Simulation summary

ScAlO3 [R-3] by DFT-PBEsol → n<sub>avg</sub> (long-wavelength limit, mean over directions) 2.044, birefringence (n<sub>e</sub> − n<sub>o</sub>) -0.059